Calculated properties

AsPdSe (P213, cubic) | r2SCAN+rVV10 | plasma energy along the a direction 3.61 eV | ħω_p,b 3.61 eV | c-axis plasma energy ħω_p 3.61 eV | plasma frequency maximized over polarization directions 3.61 eV